DFT results

We ran PET-OMAD-S (machine-learned potential) on IrGe (space group Pnma, #62) and found that its volume of the conventional unit cell (8 atoms) is 123.0 Å³.
When Li₂ClF (space group P4/mmm, #123) is calculated with SevenNet-0 (machine-learned potential), the conventional cell volume (4 atoms) is 52.82 Å³.
When Zr₄V₃CrGe₄ (space group C2/m, #12) is calculated with r2SCAN meta-GGA, the volume of the unit cell is 400.4 Å³ and the number of atoms in the cell is 24.
We ran r2SCAN+rVV10 on Zr₂PtSb₄ (space group I4/mmm, #139) and found that its unit cell volume (Z = 2) is 301.7 Å³.
We ran DFT (PBEsol) on CdHg6Se5Te2 (space group R3m) and found that its cell volume (hexagonal axes, 42 atoms) is 1274 Å³.
When BaSI (space group C2/m, #12) is calculated with r2SCANh, the unit cell volume (12 atoms) is 445.5 Å³.
We ran MEAM (force field) on bcc nickel and found that its volume of the conventional unit cell (2 atoms) is 21.82 Å³ and its volume per atom is 10.91 Å³.
When SrCdF4 (space group I41/a) is calculated with r2SCAN meta-GGA, the unit cell volume is 349.4 Å³ and the number of atoms in the cell is 24.
When Mg₄GeSiO₈ (space group P3m1, #156) is calculated with PBEsol+D3(BJ), the unit cell volume is 147.0 Å³ and the number of formula units Z is 1.
When NbTi3C4 (space group Pmmm) is calculated with vdW-DF2, the volume of the conventional unit cell (Z = 1) is 88.15 Å³.
We ran MACE-MPA-0 (machine-learned potential) on ZrTiPbO₂ (space group Cmcm, #63) and found that its unit-cell volume (Z = 4) is 308.9 Å³ and its volume per atom is 15.44 Å³.
When Y₃PdAg₂ (space group P4/mmm, #123) is calculated with r2SCAN meta-GGA, the unit cell volume (Z = 1) is 138.1 Å³ and the volume per atom is 23.02 Å³.
We ran HSE06 hybrid DFT on NaGa₅O₈ (space group Cm, #8) and found that its volume of the unit cell (28 atoms) is 295.4 Å³.
We ran r2SCAN+rVV10 on Ta2BSe2 (space group R-3m) and found that its unit cell volume (hexagonal axes, Z = 3) is 267.0 Å³.
We ran DFT (PBE) on ZnCoMoCl₇ (space group Cmc2₁, #36) and found that its volume of the unit cell is 1109 Å³ and its number of formula units Z is 4.
We ran DFT (PBEsol) on RuMo (space group R-3m) and found that its unit cell volume (hexagonal axes) is 86.14 Å³ and its number of formula units Z is 3.